First-principles data

With r2SCAN meta-GGA, we obtain for Hf2Rh3Pd3 (Pmmm) a G-modulus of 101 GPa, a Young's modulus E of 261 GPa, a Poisson's ratio of 0.30, a density of 13.3 g/cm3, a bulk modulus −V(∂P/∂V) of 213 GPa and a universal elastic anisotropy (AU) of 0.46.

Calculations on CoNi3Si8 (Pm-3m) with r2SCAN meta-GGA yield a G-modulus of 86 GPa and a Young's modulus E of 222 GPa.

With r2SCAN meta-GGA, we obtain for BaSr2RhO6 (P21/c) a G-modulus of 37.4 GPa, a Young's modulus E of 99.2 GPa, a Poisson's ratio of 0.33, a density of 5.47 g/cm3, a bulk modulus −V(∂P/∂V) of 94.4 GPa and a universal elastic anisotropy (AU) of 0.46.

Calculations on Ca2YPtO6 (P21/c) with r2SCAN meta-GGA yield a G-modulus of 63.0 GPa, a Young's modulus E of 166 GPa, a Poisson's ratio of 0.32, a density of 5.95 g/cm3, a bulk modulus −V(∂P/∂V) of 151 GPa and a universal elastic anisotropy (AU) of 0.29.

With r2SCAN meta-GGA, we obtain for Y2FeRhGa4 (Amm2) a G-modulus of 50.5 GPa, a Young's modulus E of 130 GPa, a Poisson's ratio of 0.29, a density of 7.12 g/cm3, a bulk modulus −V(∂P/∂V) of 100 GPa and a universal elastic anisotropy (AU) of 0.58.

Calculations on LiP3 (Cmcm) with r2SCAN+rVV10 yield a G-modulus of 14 GPa and a Young's modulus E of 37 GPa.

Calculations on Mg14CoMnO16 (P4/mmm) with r2SCAN+U yield a G-modulus of 125 GPa, a Young's modulus E of 300 GPa, a Poisson's ratio of 0.20, a density of 3.90 g/cm3, a bulk modulus −V(∂P/∂V) of 168 GPa and a universal elastic anisotropy (AU) of 0.16.

Calculations on Rb4In2S5 (P-1) with r2SCAN+rVV10 yield a G-modulus of 9.3 GPa, a Young's modulus E of 24.5 GPa, a Poisson's ratio of 0.31, a density of 3.55 g/cm3, a bulk modulus −V(∂P/∂V) of 21.1 GPa and a universal elastic anisotropy (AU) of 0.81.

Calculations on SrLaAl (Cmcm) with r2SCAN meta-GGA yield a G-modulus of 16.2 GPa, a Young's modulus E of 39.4 GPa, a Poisson's ratio of 0.22, a density of 3.61 g/cm3, a bulk modulus −V(∂P/∂V) of 22.2 GPa and a universal elastic anisotropy (AU) of 0.55.

With r2SCAN meta-GGA, we obtain for Sc4In2O (I4/mmm) a G-modulus of 44 GPa and a Young's modulus E of 111 GPa.

Calculations on Ca2Ni3O8 (C2/m) with r2SCAN+U yield a G-modulus of 60.9 GPa, a Young's modulus E of 161 GPa, a Poisson's ratio of 0.32, a density of 4.44 g/cm3, a bulk modulus −V(∂P/∂V) of 146 GPa and a universal elastic anisotropy (AU) of 0.76.

Calculations on Pd2Cu (P-3m1) with r2SCAN meta-GGA yield a G-modulus of 55 GPa and a Young's modulus E of 149 GPa.

Calculations on MgZr2N3 (Immm) with r2SCAN meta-GGA yield a G-modulus of 162 GPa and a Young's modulus E of 392 GPa.

With r2SCAN meta-GGA, we obtain for Lu3Nb2WO12 (P-1) a G-modulus of 50 GPa and a Young's modulus E of 130 GPa.

Calculations on NaZr4N6 (Cmcm) with r2SCAN meta-GGA yield a G-modulus of 70 GPa and a Young's modulus E of 182 GPa.

Calculations on Co2PtSn (I-4m2) with r2SCAN meta-GGA yield a G-modulus of 56 GPa and a Young's modulus E of 150 GPa.